{"compound": "Sr2AgAs", "space_group": "Fm-3m", "method": "BEEF-vdW", "frequency of the lowest Γ-point optical mode (negative values denote imaginary frequencies) [cm-1]": 75.15}